L12 Ni₃Mn (Pm-3m) | HISS | magnetic moment per formula unit 5.80 μB
Pt₆CrY (P4/mmm) | DFT-HSE06 (remark: other calculations of this phase find no net moment) | total magnetic moment 2.05 μB per formula unit